Simulation summary

Calculations on Fe6NiIr (P4/mmm) with r²SCAN yield a reflectivity (450 nm) of 51 %, a reflectivity (550 nm) of 60 %, a reflectivity (633 nm) of 61 % and a reflectivity (650 nm) of 61 %.
Calculations on Ti5Sb3S (P63/mcm) with r²SCAN yield a reflectivity (450 nm) of 43 %, a reflectivity (550 nm) of 47 %, a reflectivity (633 nm) of 51 % and a reflectivity (650 nm) of 51 %.
With r²SCAN, we obtain for Ti3Al (I4/mmm) a reflectivity (450 nm) of 55 %, a reflectivity (550 nm) of 57 %, a reflectivity (633 nm) of 58 % and a reflectivity (650 nm) of 58 %.
Calculations on Sr3Pt2Ga3 (Cmcm) with r²SCAN yield a reflectivity (450 nm) of 44 %, a reflectivity (550 nm) of 48 %, a reflectivity (633 nm) of 52 % and a reflectivity (650 nm) of 54 %.